Calculated properties

Task: estimate the r2SCAN with HSE06 band edges result for Se on Zn's site in Zn3BeSe4 (I-42m) (site 4d at 0 0.5 0.25) (remark: further charges may be stable).
Answer: zero phonon line (hole capture at charge -1) 1.96 eV, relaxation energy (hole capture at charge -1) 0.92 eV, mean phonon energy (hole capture at charge -1) 16 meV, lower bound on the Huang Rhys factor (hole capture at charge -1) 58.4, classical barrier to nonradiative capture (hole capture at charge -1) 0.29 eV and emission peak if radiative (hole capture at charge -1) 1.04 eV

Q: What does r2SCAN with HSE06 band edges give for interstitial H in wurtzite BeTe (P63mc)?
A: The zero phonon line (electron capture at charge +1) is 1.90 eV, the relaxation energy (electron capture at charge +1) is 0.62 eV, the mean phonon energy (electron capture at charge +1) is 154 meV, the classical barrier to nonradiative capture (electron capture at charge +1) is 0.66 eV, the emission peak if radiative (electron capture at charge +1) is 1.28 eV and the emission width at 300 K (electron capture at charge +1) is 0.73 eV.

Task: estimate the r2SCAN with HSE06 band edges result for Cl on the O site in O8Sr2Zr3 (C2/m, no. 12) (site 4i at 0.4 0 0.55) (remark: further charges may be stable).
Answer: zero phonon line (hole capture at charge 0) 4.71 eV, relaxation energy (hole capture at charge 0) 1.14 eV, mean phonon energy (hole capture at charge 0) 61 meV, lower bound on the Huang Rhys factor (hole capture at charge 0) 18.8, classical barrier to nonradiative capture (hole capture at charge 0) 2.79 eV and emission peak if radiative (hole capture at charge 0) 3.57 eV

Q: What does r2SCAN with HSE06 band edges give for Bi on In's site in BiInO3 (Pna21) (remark: further charges may be stable)?
A: The zero phonon line (electron capture at charge +2) is 2.71 eV, the relaxation energy (electron capture at charge +2) is 1.03 eV, the mean phonon energy (electron capture at charge +2) is 66 meV, the lower bound on the Huang Rhys factor (electron capture at charge +2) is 15.6 and the emission peak if radiative (electron capture at charge +2) is 1.69 eV.

Task: estimate the r2SCAN+rVV10 with HSE06 band edges result for a H vacancy defect in C14H11LiO4 (P-1, no. 2) (site 2i at 0.03 0.44 0.92).
Answer: zero phonon line (hole capture at charge -1) 4.23 eV, relaxation energy (hole capture at charge -1) 0.56 eV, mean phonon energy (hole capture at charge -1) 122 meV, classical barrier to nonradiative capture (hole capture at charge -1) 6.00 eV, emission peak if radiative (hole capture at charge -1) 3.67 eV and emission width at 300 K (hole capture at charge -1) 0.62 eV

Task: estimate the r2SCAN with HSE06 band edges result for a Mg vacancy defect in Mg6O8Zr (Fm-3m, no. 225) (remark: The perfect crystal gains by a distortion that a defect or a carrier set off in another calculation, so it is probably unstable at 0 K, and these numbers are for the undistorted form).
Answer: zero phonon line (electron capture at charge -1) 4.59 eV, relaxation energy (electron capture at charge -1) 1.34 eV, mean phonon energy (electron capture at charge -1) 61 meV, lower bound on the Huang Rhys factor (electron capture at charge -1) 21.8, classical barrier to nonradiative capture (electron capture at charge -1) 1.97 eV and emission peak if radiative (electron capture at charge -1) 3.25 eV

Task: estimate the r2SCAN with HSE06 band edges result for an In vacancy defect in ordered In0.5Ga0.5N (I-42d, no. 122) (remark: further charges may be stable).
Answer: zero phonon line (hole capture at charge +2) 0.94 eV, relaxation energy (hole capture at charge +2) 0.44 eV, emission peak if radiative (hole capture at charge +2) 0.50 eV and emission width at 300 K (hole capture at charge +2) 0.41 eV

Q: What does r2SCAN with HSE06 band edges give for a F vacancy defect in F6LiTa (R-3, no. 148)?
A: The zero phonon line (hole capture at charge 0) is 6.74 eV, the relaxation energy (hole capture at charge 0) is 1.80 eV, the mean phonon energy (hole capture at charge 0) is 51 meV, the lower bound on the Huang Rhys factor (hole capture at charge 0) is 35.1, the classical barrier to nonradiative capture (hole capture at charge 0) is 3.41 eV and the emission peak if radiative (hole capture at charge 0) is 4.95 eV.

Q: What does r2SCAN with HSE06 band edges give for a N vacancy defect in c-BN (remark: further charges may be stable)?
A: The zero phonon line (hole capture at charge -3) is 4.17 eV, the relaxation energy (hole capture at charge -3) is 0.55 eV, the mean phonon energy (hole capture at charge -3) is 106 meV, the lower bound on the Huang Rhys factor (hole capture at charge -3) is 5.1, the classical barrier to nonradiative capture (hole capture at charge -3) is 6.03 eV and the emission peak if radiative (hole capture at charge -3) is 3.63 eV.

Q: What does r2SCAN with HSE06 band edges give for K on Ba's site in BaHf(BO3)2 (R-3c) (remark: further charges may be stable)?
A: The zero phonon line (electron capture at charge 0) is 5.50 eV, the relaxation energy (electron capture at charge 0) is 1.40 eV, the mean phonon energy (electron capture at charge 0) is 78 meV, the classical barrier to nonradiative capture (electron capture at charge 0) is 3.01 eV, the emission peak if radiative (electron capture at charge 0) is 4.10 eV and the emission width at 300 K (electron capture at charge 0) is 0.82 eV.

Q: What does HSE06 give for Ca on the Sn site in rutile O2Sn (P4_2/mnm, no. 136)?
A: The zero phonon line (electron capture at charge -1) is 1.70 eV, the relaxation energy (electron capture at charge -1) is 1.30 eV, the mean phonon energy (electron capture at charge -1) is 49 meV, the lower bound on the Huang Rhys factor (electron capture at charge -1) is 26.8 and the classical barrier to nonradiative capture (electron capture at charge -1) is 0.03 eV.

Task: estimate the r2SCAN with HSE06 band edges result for a Sr antisite on the Sm site in O6SbSmSr2 (P2_1/c, no. 14).
Answer: zero phonon line (electron capture at charge 0) 4.49 eV, relaxation energy (electron capture at charge 0) 1.28 eV, mean phonon energy (electron capture at charge 0) 52 meV, lower bound on the Huang Rhys factor (electron capture at charge 0) 24.7, classical barrier to nonradiative capture (electron capture at charge 0) 2.02 eV and emission peak if radiative (electron capture at charge 0) 3.21 eV

Q: What does r2SCAN+rVV10 with HSE06 band edges give for a Te self-interstitial in ordered Cd0.75Zn0.25Te (P-43m, no. 215)?
A: The zero phonon line (electron capture at charge +1) is 1.38 eV, the relaxation energy (electron capture at charge +1) is 0.15 eV, the mean phonon energy (electron capture at charge +1) is 17 meV, the lower bound on the Huang Rhys factor (electron capture at charge +1) is 8.8, the classical barrier to nonradiative capture (electron capture at charge +1) is 2.52 eV and the emission peak if radiative (electron capture at charge +1) is 1.23 eV.

Task: estimate the r2SCAN+rVV10 with HSE06 band edges result for N on O's site in β-V2O5 (P21/m) (site 2e at 0.44 0.25 0.32) (remark: further charges may be stable).
Answer: zero phonon line (hole capture at charge -1) 1.47 eV, relaxation energy (hole capture at charge -1) 0.65 eV, mean phonon energy (hole capture at charge -1) 68 meV, lower bound on the Huang Rhys factor (hole capture at charge -1) 9.6, classical barrier to nonradiative capture (hole capture at charge -1) 0.26 eV and emission peak if radiative (hole capture at charge -1) 0.82 eV

Q: What does r2SCAN with HSE06 band edges give for N on the O site in Bi25GaO39 (P1, no. 1) (site 1a at 0.32 0.53 0.42)?
A: The zero phonon line (electron capture at charge 0) is 2.46 eV, the relaxation energy (electron capture at charge 0) is 0.67 eV, the mean phonon energy (electron capture at charge 0) is 44 meV, the lower bound on the Huang Rhys factor (electron capture at charge 0) is 15.1, the classical barrier to nonradiative capture (electron capture at charge 0) is 1.21 eV and the emission peak if radiative (electron capture at charge 0) is 1.79 eV.

Task: estimate the r2SCAN with HSE06 band edges result for Ge vacancy in NbRhGe (F-43m) (remark: further charges may be stable).
Answer: zero phonon line (hole capture at charge +1) 0.69 eV, relaxation energy (hole capture at charge +1) 0.10 eV, emission peak if radiative (hole capture at charge +1) 0.59 eV and emission width at 300 K (hole capture at charge +1) 0.17 eV